Calculated properties

(10-10) NiAs-type NbS surface, 8.5 Å slab by PBEsol -> work function 4.30 eV